[HSE06 hybrid DFT] ZnNi3O7 in R-3, (0001) in-plane biaxial strain of -1%: strain normal to the (0001) plane = 1.004 %
[HSE06 hybrid DFT] ScInS2 in R3m, -2.4% biaxial strain in the (0001) plane: strain normal to the (0001) plane = 1.036 %
[HSE06 hybrid DFT] InYAgNaI6 in R3, (0001) in-plane biaxial strain of -1%: strain normal to the (0001) plane = 1.117 %
[r²SCAN+D3(BJ)] TiHf3S4Se4 in P-3m1, (0001) in-plane biaxial strain of +1.5%: strain normal to the (0001) plane = -0.707 %
[r2SCAN meta-GGA] MoTa3N2 in P3m1, (0001) in-plane biaxial strain of -3%: strain normal to the (0001) plane = 3.995 %
[r2SCAN meta-GGA] GaAl2PAs2 in P3m1, -1.2% biaxial strain in the (0001) plane: strain normal to the (0001) plane = 0.576 %
[r2SCAN meta-GGA] ordered Sn0.375Ge0.3125Si0.3125 in P3m1, (0001) in-plane biaxial strain of -1%: strain normal to the (0001) plane = 0.367 %
[r2SCAN meta-GGA] Al2In3P2Sb3 in R3m, (0001) in-plane biaxial strain of -1.5%: strain normal to the (0001) plane = 0.839 %